Calculations on CsBa2I5 (cesium barium iodide) (Cmcm) (spin-unpolarized) with GGA-PBE yield a density ρ of 3.27 g/cm3 and an E_coh of 3.11 eV per atom. In the lab, CsBa2I5 (P21/c) shows a density of 4.8 g/cm³.